Calculated properties

1. trigonal Ni3Zn2Sb (nickel zinc antimonide) (space group P-3m1): r²SCAN interband ε2 (3 eV) 7.7, interband ε2 (5 eV) 8.8
2. monoclinic Ga2(SO4)(TeO3)(OH)2 (space group P21/m): r2SCAN+rVV10 elastic constant (C46) 1.5 GPa
3. tetragonal SrIr2Ge2 (strontium iridium germanide) (space group I4/mmm): GGA-PBEsol formation energy -0.7 eV per atom
4. U3Sb4 (space group I-43d): r2SCAN+rVV10 mean Bader basin volume (U) 23.1 Å³, mean Bader basin volume (Sb) 31.5 Å³
5. tetragonal HgZn3O4 (mercury zinc oxide) (space group I-4m2): r2SCAN+rVV10 volume 14 Å³ per atom
6. orthorhombic IrGe (iridium germanide) (space group Pnma), (010) face: r²SCAN surface energy 1.7 J/m²
7. tetragonal MgCdGe2P4 (space group I-4), carriers: electrons: HSE electron mass in HSE06, in the lightest direction 0.34 mₑ, electron mass in HSE06, in the heaviest direction 0.38 mₑ, assured density-of-states mass of the electrons in HSE06 0.46 mₑ, complexity factor of the electrons in HSE06 3, assured complexity factor of the electrons in HSE06 1.6, least vertical distance from the electrons' band to the next, near its edge, in HSE06 0.04 eV
8. rhombohedral KNb2N3 (potassium niobium nitride) (space group R-3m): r²SCAN shear modulus 104 GPa, Young's modulus 262 GPa
9. a-SiBON (21.5 at.% Si, 16.9 at.% B, 48 at.% O and 13.6 at.% N): r2SCAN+rVV10 (remark: a learned potential made the glass) harmonic heat capacity (100 K) 0.265 J/(g K), harmonic heat capacity (150 K) 0.418 J/(g K), harmonic heat capacity (200 K) 0.554 J/(g K), harmonic heat capacity (250 K) 0.673 J/(g K), harmonic heat capacity (300 K) 0.777 J/(g K), harmonic heat capacity (400 K) 0.942 J/(g K)
10. Al2SnSe (space group I-42d), +1% biaxial strain in the (110) plane: evGW0@r2SCAN theoretical band gap 1.7 eV
11. orthorhombic Ba-Zn-Al compound Ba4Zn3Al (space group Pmm2), strained +1.5% in shear between [100] and [001]: WC density of states within about 0.2 eV of the Fermi level 0.699 states/eV per atom
12. Cd2OSe (space group I-42d), holes: r2SCAN + SOC (remark: The undoped crystal's own electrons and holes change the coefficient by 10 μV/K or more up to 10¹⁸ per cm³ at 300 K, up to 10¹⁹ at 600 K and up to 10²⁰ at 900 K, and the second set's often at heavier doping and lower temperature too. Those values, of which some even have their sign reversed, hang on the gap, and on giving electrons and holes the same relaxation time. r2SCAN usually makes a gap too narrow. HSE06 gives these bands a gap of 0.81 eV) Seebeck coefficient at 600 K (doping 1e+18 per cm³) -176 μV/K, Seebeck coefficient at 600 K (doping 1e+19 per cm³) 257 μV/K, Seebeck coefficient at 600 K (doping 1e+20 per cm³) 286 μV/K, Seebeck coefficient at 600 K (doping 1e+21 per cm³) 136 μV/K
13. hexagonal InAl3Te4 (indium aluminum telluride) (space group P63mc), holes: r2SCAN + SOC (remark: The undoped crystal's own electrons and holes change the coefficient by 10 μV/K or more up to 10¹⁸ per cm³ at 900 K, and the second set's often at heavier doping and lower temperature too. Those values hang on the gap, and on giving electrons and holes the same relaxation time. r2SCAN usually makes a gap too narrow. HSE06 gives these bands a gap of 1.27 eV) Seebeck coefficient at 300 K (doping 1e+18 per cm³) 429 μV/K, Seebeck coefficient at 300 K (doping 1e+19 per cm³) 233 μV/K
14. monoclinic Sr4Ir3C5 (strontium iridium carbide) (space group C2/m): r2SCAN, from the optical spectrum plasma energy of the free electrons 2.28 eV
15. AgAl(SeO4)2 (space group C2/m): GW (G₀W₀@r2SCAN) quasiparticle weight at valence top 0.79, quasiparticle weight at conduction bottom 0.84
16. rhombohedral Nb3VS8 (niobium vanadium sulfide) (space group R-3m): r2SCAN+rVV10 shear modulus 23.6 GPa, Young's modulus 59.5 GPa, Poisson ratio 0.26, density 4.10 g/cm³, hydrostatic bulk modulus 35.6 GPa, universal anisotropy index 8.5
17. orthorhombic CsCN7 (space group P212121): r²SCAN energy above hull 363 meV/atom, cohesive energy 4.45 eV/atom, density 2.76 g/cm³
18. inverse spinel NiAl2O4 (space group P4122), temp. 300 K: r2SCAN+U lattice thermal conductivity 36 W/(m K), isotopically pure lattice thermal conductivity 37 W/(m K), lattice thermal conductivity in 100 nm grains 13 W/(m K), lattice thermal diffusivity 12 mm²/s, isochoric heat capacity 3.02 MJ/(m³ K), heat capacity weighted anharmonic linewidth percent of frequency 0.59
19. triclinic RaAlSi5O2N7 (space group P1): r²SCAN electron density of states mass 0.41 m_e, effective density of conduction states at 300 K 6.5e+18 per cm³, distance to the next conduction band 0.63 eV, hole mass 1.8 m_e, hole density of states mass 2.0 m_e, effective density of valence states at 300 K 6.9e+19 per cm³
20. V6Ge2B (space group P-62m): r²SCAN resistivity times mean free path along worst axis 29.2 ×10⁻¹⁶ Ω m²
21. monoclinic C10H8Br4N2Pt (space group Pc): r2SCAN+rVV10 shifted to the HSE06 gap refractive index at long wavelengths 2.05, electronic permittivity 4.19, refractive index at 589 nm 2.17, birefringence at long wavelengths 0.057, birefringence at 589 nm 0.085, Abbe number 9.3
22. tetragonal TbAsO4 (space group I41/amd), electron transport: r2SCAN + SOC highest power factor over relaxation time (300 K) 2.8 ×10¹⁰ W/(m K² s), highest power factor over relaxation time (600 K) 7.7 ×10¹⁰ W/(m K² s), highest power factor over relaxation time (900 K) 14 ×10¹⁰ W/(m K² s)
23. Pr3Sb5O12 (space group I-43m): r²SCAN electrons per atom (filled shells, O 2p) 5.0, band centre from the valence band top (filled shells, O 2p) -2.68 eV
24. ScNb2Ga2 (space group P4/mbm): r²SCAN field gradient Vzz (Sc) 1.79 ×10²¹ V/m², field gradient's asymmetry (Sc) 0.00, quadrupole coupling size (Sc) 9.52 MHz, highest NQR line (Sc) 2.04 MHz, field gradient Vzz (Nb) 6.79 ×10²¹ V/m², field gradient's asymmetry (Nb) 0.73